{"compound": "orthorhombic F2Ga2O4Si", "space_group": "Pnma, no. 62", "method": "r²SCAN shifted to the HSE06 gap", "direct absorption onset at α = 1 μm⁻¹ [eV]": 7.06, "calculated absorption edge offset above E_g [eV]": 0.93, "direct absorption onset at α = 10 μm⁻¹ [eV]": 7.70, "direct-transition absorption coefficient α(589 nm) [per μm]": 0.00, "maximum theoretical PV efficiency for a 0.5-micrometer-thick absorber (direct absorption only) [%]": 0.0}
{"compound": "monoclinic Rb3S6ScY2", "space_group": "C2/m, no. 12", "method": "r²SCAN+rVV10 shifted to the HSE06 gap", "direct absorption onset at α = 1 μm⁻¹ [eV]": 3.83, "calculated absorption edge offset above E_g [eV]": 0.75, "direct absorption onset at α = 10 μm⁻¹ [eV]": 3.91, "direct-transition absorption coefficient α(589 nm) [per μm]": 0.00, "maximum theoretical PV efficiency for a 0.5-micrometer-thick absorber (direct absorption only) [%]": 0.2}
{"compound": "monoclinic C6H15N3O9", "space_group": "P21, no. 4", "method": "r²SCAN+rVV10 shifted to the HSE06 gap", "direct absorption onset at α = 1 μm⁻¹ [eV]": 5.55, "calculated absorption edge offset above E_g [eV]": 0.24, "direct absorption onset at α = 10 μm⁻¹ [eV]": 6.50, "direct-transition absorption coefficient α(589 nm) [per μm]": 0.00, "maximum theoretical PV efficiency for a 0.5-micrometer-thick absorber (direct absorption only) [%]": 0.0}
{"compound": "monoclinic Cs3Pm2PrS6", "space_group": "C2/m, no. 12", "method": "r²SCAN+rVV10 shifted to the HSE06 gap", "remark": "4f levels left out", "direct absorption onset at α = 1 μm⁻¹ [eV]": 3.40, "calculated absorption edge offset above E_g [eV]": 0.40, "direct absorption onset at α = 10 μm⁻¹ [eV]": 3.56, "direct-transition absorption coefficient α(589 nm) [per μm]": 0.00, "maximum theoretical PV efficiency for a 0.5-micrometer-thick absorber (direct absorption only) [%]": 1.5}
{"compound": "KDy(SeO4)2", "space_group": "P-3", "method": "r²SCAN shifted to the HSE06 gap", "remark": "4f levels left out", "direct absorption onset at α = 1 μm⁻¹ [eV]": 6.60, "calculated absorption edge offset above E_g [eV]": 0.55, "direct absorption onset at α = 10 μm⁻¹ [eV]": 7.09, "direct-transition absorption coefficient α(589 nm) [per μm]": 0.00, "maximum theoretical PV efficiency for a 0.5-micrometer-thick absorber (direct absorption only) [%]": 0.0}
{"compound": "orthorhombic B4H16NaY", "space_group": "C2221, no. 20", "method": "r²SCAN shifted to the HSE06 gap", "direct absorption onset at α = 1 μm⁻¹ [eV]": 7.37, "calculated absorption edge offset above E_g [eV]": 0.14, "direct absorption onset at α = 10 μm⁻¹ [eV]": 7.55, "direct-transition absorption coefficient α(589 nm) [per μm]": 0.00, "maximum theoretical PV efficiency for a 0.5-micrometer-thick absorber (direct absorption only) [%]": 0.0}
{"compound": "monoclinic LaNa3Se6Y2", "space_group": "C2/m, no. 12", "method": "r²SCAN+rVV10 shifted to the HSE06 gap", "direct absorption onset at α = 1 μm⁻¹ [eV]": 3.47, "calculated absorption edge offset above E_g [eV]": 0.70, "direct absorption onset at α = 10 μm⁻¹ [eV]": 3.61, "direct-transition absorption coefficient α(589 nm) [per μm]": 0.00, "maximum theoretical PV efficiency for a 0.5-micrometer-thick absorber (direct absorption only) [%]": 1.4}
{"compound": "rhombohedral Mg2Mn3O8", "space_group": "R-3m, no. 166", "method": "r²SCAN+U shifted to the HSE06 gap", "direct absorption onset at α = 1 μm⁻¹ [eV]": 3.68, "calculated absorption edge offset above E_g [eV]": 0.09, "direct absorption onset at α = 10 μm⁻¹ [eV]": 3.99, "direct-transition absorption coefficient α(589 nm) [per μm]": 0.00, "maximum theoretical PV efficiency for a 0.5-micrometer-thick absorber (direct absorption only) [%]": 0.6}
{"compound": "monoclinic Na2O6PdSe2", "space_group": "C2/m, no. 12", "method": "r²SCAN shifted to the HSE06 gap", "direct absorption onset at α = 1 μm⁻¹ [eV]": 3.58, "calculated absorption edge offset above E_g [eV]": 0.10, "direct absorption onset at α = 10 μm⁻¹ [eV]": 3.81, "direct-transition absorption coefficient α(589 nm) [per μm]": 0.00, "maximum theoretical PV efficiency for a 0.5-micrometer-thick absorber (direct absorption only) [%]": 0.9}
{"compound": "trigonal BO5PYb", "space_group": "P3221, no. 154", "method": "r²SCAN shifted to the HSE06 gap+SOC", "direct absorption onset at α = 1 μm⁻¹ [eV]": 4.29, "calculated absorption edge offset above E_g [eV]": 1.48, "direct absorption onset at α = 10 μm⁻¹ [eV]": 4.72, "direct-transition absorption coefficient α(589 nm) [per μm]": 0.00, "maximum theoretical PV efficiency for a 0.5-micrometer-thick absorber (direct absorption only) [%]": 3.2}
{"compound": "monoclinic Cs2O12TaU3", "space_group": "C2/m, no. 12", "method": "r²SCAN+U shifted to the HSE06 gap", "direct absorption onset at α = 1 μm⁻¹ [eV]": 4.21, "calculated absorption edge offset above E_g [eV]": 1.35, "direct absorption onset at α = 10 μm⁻¹ [eV]": 4.43, "direct-transition absorption coefficient α(589 nm) [per μm]": 0.00, "maximum theoretical PV efficiency for a 0.5-micrometer-thick absorber (direct absorption only) [%]": 1.0}
{"compound": "trigonal Cl9Cs3Mg2Sn", "space_group": "P-3m1, no. 164", "method": "r²SCAN+rVV10 shifted to the HSE06 gap", "direct absorption onset at α = 1 μm⁻¹ [eV]": 4.45, "calculated absorption edge offset above E_g [eV]": 0.45, "direct absorption onset at α = 10 μm⁻¹ [eV]": 4.46, "direct-transition absorption coefficient α(589 nm) [per μm]": 0.00, "maximum theoretical PV efficiency for a 0.5-micrometer-thick absorber (direct absorption only) [%]": 0.0}
{"compound": "monoclinic HLaO2", "space_group": "P21/m, no. 11", "method": "r²SCAN shifted to the HSE06 gap", "direct absorption onset at α = 1 μm⁻¹ [eV]": 5.93, "calculated absorption edge offset above E_g [eV]": 0.51, "direct absorption onset at α = 10 μm⁻¹ [eV]": 6.30, "direct-transition absorption coefficient α(589 nm) [per μm]": 0.00, "maximum theoretical PV efficiency for a 0.5-micrometer-thick absorber (direct absorption only) [%]": 0.0}
{"compound": "trigonal Ba3O9Sc2U", "space_group": "P-3m1, no. 164", "method": "r²SCAN shifted to the HSE06 gap", "direct absorption onset at α = 1 μm⁻¹ [eV]": 4.43, "calculated absorption edge offset above E_g [eV]": 0.91, "direct absorption onset at α = 10 μm⁻¹ [eV]": 4.69, "direct-transition absorption coefficient α(589 nm) [per μm]": 0.00, "maximum theoretical PV efficiency for a 0.5-micrometer-thick absorber (direct absorption only) [%]": 0.3}
{"compound": "orthorhombic ClI2InPb", "space_group": "Cmcm, no. 63", "method": "r²SCAN+rVV10 shifted to the HSE06 gap", "direct absorption onset at α = 1 μm⁻¹ [eV]": 2.91, "calculated absorption edge offset above E_g [eV]": 0.17, "direct absorption onset at α = 10 μm⁻¹ [eV]": 3.32, "direct-transition absorption coefficient α(589 nm) [per μm]": 0.00, "maximum theoretical PV efficiency for a 0.5-micrometer-thick absorber (direct absorption only) [%]": 5.6}
{"compound": "trigonal H2Pr2SSe", "space_group": "P-3m1, no. 164", "method": "r²SCAN shifted to the HSE06 gap", "remark": "4f levels left out", "direct absorption onset at α = 1 μm⁻¹ [eV]": 2.78, "calculated absorption edge offset above E_g [eV]": 0.00, "direct absorption onset at α = 10 μm⁻¹ [eV]": 3.61, "direct-transition absorption coefficient α(589 nm) [per μm]": 0.00, "maximum theoretical PV efficiency for a 0.5-micrometer-thick absorber (direct absorption only) [%]": 7.3}
{"compound": "monoclinic GdI6Na3", "space_group": "C2, no. 5", "method": "r²SCAN+rVV10 shifted to the HSE06 gap", "direct absorption onset at α = 1 μm⁻¹ [eV]": 4.22, "calculated absorption edge offset above E_g [eV]": 0.23, "direct absorption onset at α = 10 μm⁻¹ [eV]": 5.14, "direct-transition absorption coefficient α(589 nm) [per μm]": 0.00, "maximum theoretical PV efficiency for a 0.5-micrometer-thick absorber (direct absorption only) [%]": 0.0}
{"compound": "orthorhombic Cs2Mn3S4", "space_group": "Ibam, no. 72", "method": "r²SCAN+rVV10 shifted to the HSE06 gap", "direct absorption onset at α = 1 μm⁻¹ [eV]": 3.61, "calculated absorption edge offset above E_g [eV]": 0.19, "direct absorption onset at α = 10 μm⁻¹ [eV]": 4.06, "direct-transition absorption coefficient α(589 nm) [per μm]": 0.00, "maximum theoretical PV efficiency for a 0.5-micrometer-thick absorber (direct absorption only) [%]": 0.9}
{"compound": "rhombohedral C12H12CrO6", "space_group": "R3c, no. 161", "method": "r²SCAN+rVV10 shifted to the HSE06 gap", "direct absorption onset at α = 1 μm⁻¹ [eV]": 4.58, "calculated absorption edge offset above E_g [eV]": 0.00, "direct absorption onset at α = 10 μm⁻¹ [eV]": 4.58, "direct-transition absorption coefficient α(589 nm) [per μm]": 0.00, "maximum theoretical PV efficiency for a 0.5-micrometer-thick absorber (direct absorption only) [%]": 0.0}
{"compound": "LiThF5", "space_group": "I41/a", "method": "r²SCAN shifted to the HSE06 gap", "direct absorption onset at α = 1 μm⁻¹ [eV]": 9.41, "calculated absorption edge offset above E_g [eV]": 0.05, "direct absorption onset at α = 10 μm⁻¹ [eV]": 9.57, "direct-transition absorption coefficient α(589 nm) [per μm]": 0.00, "maximum theoretical PV efficiency for a 0.5-micrometer-thick absorber (direct absorption only) [%]": 0.0}
{"compound": "monoclinic CaCl3Cu", "space_group": "C2/c, no. 15", "method": "r²SCAN+rVV10 shifted to the HSE06 gap", "direct absorption onset at α = 1 μm⁻¹ [eV]": 4.15, "calculated absorption edge offset above E_g [eV]": 0.11, "direct absorption onset at α = 10 μm⁻¹ [eV]": 4.98, "direct-transition absorption coefficient α(589 nm) [per μm]": 0.00, "maximum theoretical PV efficiency for a 0.5-micrometer-thick absorber (direct absorption only) [%]": 0.0}
{"compound": "monoclinic Cd2I6Mg", "space_group": "C2/m, no. 12", "method": "r²SCAN+rVV10 shifted to the HSE06 gap", "direct absorption onset at α = 1 μm⁻¹ [eV]": 3.69, "calculated absorption edge offset above E_g [eV]": 0.55, "direct absorption onset at α = 10 μm⁻¹ [eV]": 4.37, "direct-transition absorption coefficient α(589 nm) [per μm]": 0.00, "maximum theoretical PV efficiency for a 0.5-micrometer-thick absorber (direct absorption only) [%]": 0.6}
{"compound": "orthorhombic BaBiNbO6Sr", "space_group": "P222, no. 16", "method": "r²SCAN shifted to the HSE06 gap+SOC", "direct absorption onset at α = 1 μm⁻¹ [eV]": 3.09, "calculated absorption edge offset above E_g [eV]": 0.10, "direct absorption onset at α = 10 μm⁻¹ [eV]": 3.49, "direct-transition absorption coefficient α(589 nm) [per μm]": 0.00, "maximum theoretical PV efficiency for a 0.5-micrometer-thick absorber (direct absorption only) [%]": 3.7}
{"compound": "Cd(C4H3N2Cl)2(SCN)2", "space_group": "P-1", "method": "r²SCAN+rVV10 shifted to the HSE06 gap", "direct absorption onset at α = 1 μm⁻¹ [eV]": 3.69, "calculated absorption edge offset above E_g [eV]": 0.20, "direct absorption onset at α = 10 μm⁻¹ [eV]": 4.56, "direct-transition absorption coefficient α(589 nm) [per μm]": 0.00, "maximum theoretical PV efficiency for a 0.5-micrometer-thick absorber (direct absorption only) [%]": 0.8}